Calculated properties

Mo₂WTa₃ (P4/mmm, No. 123) was studied in HSE06 hybrid DFT, where its unit cell volume equals 99.66 Å³ and its number of atoms in the cell equals 6.